First-principles data

[SevenNet-0 (machine-learned potential)] AlFeHfMo [P4mm]: bulk modulus B = 155 GPa